lanthanum arsenate (space group I4₁/amd), (001) plane strained biaxially by -3% by HSE06+BSE (remark: doubtful) → electron–hole binding energy of the lowest direct excitonic state 0.836 eV, n at 589 nm including e–h interaction 1.914
Li3Lu2ScPt3Sn3 (space group Imm2) by PET-OMAD-S (machine-learned potential) → volume 17.5 Å³ per atom